DFT results

Compound  Symmetry  Theory  Remark  Result
Ba₂UMnO₆  Fm-3m  TPSSh  -  magnetic moment per formula unit 5.0 μB
Sr₂RuIO₆  Pmn2₁  r2SCAN meta-GGA  -  total magnetic moment per formula unit 0.00 μB
K4Mg2OSe3  Cm  r2SCAN meta-GGA  -  total magnetic moment 0.00 μB/formula unit
Cu₂GaO₂(BO₃)  P2₁/c  r2SCAN+U  -  total spin moment 0.00 μB per formula unit
Al₂VO₃(OH)₃  Pnma  r2SCAN+U+rVV10  the magnetic order is undecided  net magnetic moment 2.00 μB per formula unit
CaSc₂O₃  Immm  r2SCAN meta-GGA  -  total spin moment 0.00 μB/formula unit
Ga₆Se  Cmcm  r2SCAN meta-GGA  -  total magnetization per formula unit 0.00 μB
FeCo  Amm2  HISS  doubtful: it relaxed to a cell whose proportions differ from the given one's by over 8%  net magnetic moment 5.03 μB/formula unit
Rb₂Ni₃SnF₁₂  R-3m  r2SCAN meta-GGA  another spin order may be lower  total magnetization 2.00 μB per formula unit
perovskite RbMnF3  Pm-3m  BLYP+U  -  total magnetic moment 0.00 μB/formula unit
ZrTi2O2  Cmmm  r2SCAN meta-GGA  -  total spin moment 0.00 μB/formula unit
TlCuWS₄  I-4  r2SCAN+rVV10  -  net moment 0.00 μB/formula unit
Sn₃GeSe₄  Pm  r2SCAN+rVV10  -  magnetic moment 0.00 μB per formula unit
TlGaSe₂  I4/mcm  HSE06+D3  -  total magnetic moment per formula unit 0.00 μB
VMnIn₂  P4/mmm  r2SCAN meta-GGA  -  magnetic moment 0.00 μB per formula unit
SrO4  I4/mmm  DFT (PBE)  -  total spin moment 2.0 μB/formula unit
Sr₃Ir₄Sn₄  I-43m  r2SCAN meta-GGA  -  total spin moment 0.00 μB per formula unit
FeCoNi₆  Pmm2  TPSS  another spin order may be lower  total spin moment 8.34 μB per formula unit
Si₉Sb  R3m  r2SCAN+rVV10  -  net magnetic moment 0.00 μB per formula unit
Fe₂CoAu  P4/nmm  r2SCAN meta-GGA  the magnetic order is undecided  magnetic moment 7.81 μB/formula unit
NiGaO(AsO₄)  C2/c  r2SCAN meta-GGA  -  total magnetization per formula unit 0.00 μB
Mn₃Cr₃Te₈  R-3m  r2SCAN+rVV10  -  magnetic moment 23.00 μB/formula unit
BaLu₂Te₄  Pnma  r2SCAN meta-GGA  -  total magnetization per formula unit 0.00 μB
Li3Fe3PdO8  R-3m  DFT-LDA  another spin order may be lower  magnetic moment 13.33 μB per formula unit
FeTiO₃  P1  r2SCAN+U  -  magnetic moment 0.00 μB/formula unit
Cr₃Mn₃Ni₁₆Si₇  R3m  r2SCAN meta-GGA  -  total magnetic moment 9.15 μB/formula unit
Na₂SiN₂  I-42d  HSE06 hybrid DFT  -  magnetic moment per formula unit 0.00 μB
Ag₂SrTa₂O₇  C2/m  r2SCAN meta-GGA  -  total spin moment 0.00 μB per formula unit
Ba₂Zn  I4/mmm  vdW-DF3-opt2  -  magnetic moment 0.00 μB per formula unit
MnGaGe  P4/nmm  HSE06 hybrid DFT  other calculations of this phase find no net moment  net magnetic moment 3.80 μB per formula unit
Lu₂TeO₆  P321  r2SCAN+rVV10  -  magnetic moment per formula unit 0.00 μB
WVSe₂Te₂  P3m1  DFT (PBEsol)  another spin order may be lower  magnetic moment 0.81 μB per formula unit